First-principles data

KRhBr₆ (R3̄) by PBEsol → elastic constant C11 19.24 GPa, elastic constant C12 26.10 GPa, elastic constant C13 17.99 GPa, elastic constant C33 36.33 GPa, elastic constant C44 11.91 GPa
NH4Cl (P-43m) by r²SCAN → elastic constant C11 45.9 GPa, elastic constant C33 45.9 GPa, elastic constant C44 13.6 GPa